{"formula": "Mn₅FeSn₂", "sg": "Amm2, orthorhombic", "xc": "GGA-PBEsol", "volume of the unit cell (16 atoms) [Å³]": 210.5}